First-principles data

Task: estimate the r²SCAN+rVV10 result for monoclinic PbHfI6 (C2/m, #12).
Answer: layer thickness between outermost nuclei 4.12 Å, layer spacing in the crystal 6.24 Å and shortest contact between layers 4.19 Å